DFT results

Sc2Be3C3(0001) slab [P63/mmc] by DFT (r2SCAN) => surface energy per unit area 1.8 J/m^2
Ba7TeSe5(130) slab [Cmcm], terminated by BaTe (out of BaTeSe2), with 2 Ba, 2 Se (out of BaTeSe2) and 2 Ba beneath by r2SCAN+rVV10 => surface energy per unit area 0.5 J/m^2
Sr4Ir2O9(0001) slab [P321] by DFT (r2SCAN) => surface energy per unit area 0.8 J/m^2
HfTi3O8 [Cm], (001) surface by r2SCAN+rVV10 => surface energy per unit area 0.8 J/m^2
Hf3Ta2Ge3(10-12) slab [P63/mcm] by DFT (PBEsol) => surface energy per unit area 2.3 J/m^2
Mg3CdV4F16(010) slab [Immm] by r2SCAN+U => surface energy per unit area 0.8 J/m^2
TaCu3Po4(100) slab [P-43m] by r2SCAN+rVV10 (remark: may be polar) => surface energy per unit area 0.6 J/m^2
Bi8Zr3Ti5O28(100) slab [P1] by DFT (r2SCAN) => surface energy per unit area 0.8 J/m^2
CaPtAl6(201) slab [P4/mmm] by DFT (r2SCAN) => surface energy per unit area 1.2 J/m^2
SnZrBr6(11-20) slab [R-3], 17.1 Å thick layer by DFT (r2SCAN) => surface energy per unit area 0.1 J/m^2
ZrAsS(100) slab [Immm], 8.9 Å thick layer by MS0 (remark: doubtful: it includes the strain energy of another functional's geometry) => surface energy per unit area 1.2 J/m^2
Rb2SCl4(301) slab [I4/mmm] by r2SCAN+rVV10 => surface energy per unit area 0.2 J/m^2
CsTi2Cl7 [P21/m], (001) surface, ending in CsCl3 over Ti2Cl by r2SCAN+U+rVV10 => surface energy per unit area 0.2 J/m^2
BaPdCuSb2(100) slab [P4/nmm], 4.7 Å thick layer by DFT-LDA (remark: doubtful: it includes the strain energy of another functional's geometry) => surface energy per unit area 0.8 J/m^2
NaAg2TlSe2(11-20) slab [P-3m1], 4.5 Å thick layer by MS1 (remark: doubtful: it includes the strain energy of another functional's geometry) => surface energy per unit area 0.3 J/m^2
Y3AlN [Cmcm], (110) surface, 10.2 Å film by PET-MAD-S 1.6 (machine-learned potential) => surface energy per unit area 1.1 J/m^2
Li4UO5 [I4/m], (110) surface, 9.5 Å film by DFT (PBEsol) => surface energy per unit area 0.5 J/m^2
Rb2LiVCl6(100) slab [C2/m], Rb-terminated, with Cl beneath by r2SCAN+U => surface energy per unit area 0.2 J/m^2
ordered MgTe0.75S0.25(010) slab [Pmn21], Mg-terminated, with Te beneath by r2SCAN+rVV10 => surface energy per unit area 0.5 J/m^2
Ti2NbMo2(01-18) slab [R-3m] by DFT (r2SCAN) => surface energy per unit area 2.5 J/m^2
Mg2Ni3Ga(01-12) slab [R-3m], terminated by half a plane of NiGa, with Mg beneath by DFT (r2SCAN) => surface energy per unit area 1.7 J/m^2
double perovskite La2MgTiO6(10-1) slab by DFT (r2SCAN) => surface energy per unit area 1.3 J/m^2
RbGdS2(10-14) slab [R-3m], S-terminated, with RbGd beneath by r2SCAN+rVV10 => surface energy per unit area 0.5 J/m^2
full-Heusler Pd2TiSn(111) slab, terminated by half a plane of Sn, with Pd beneath by DFT (r2SCAN) => surface energy per unit area 1.4 J/m^2